Computed values

MgCd2Hg2Se5 in I-4m2
functional: DFT (PBEsol)
remark: without LO-TO splitting
highest-frequency Γ mode without LO–TO splitting: 289 cm^-1